First-principles data

formula  space group  system  functional  out-of-plane strain ε_⊥ for the (11-20) orientation [%]
BaAuSn  P63/mmc  +1.5% biaxial strain in the (11-20) plane  DFT-r2SCAN  -1.672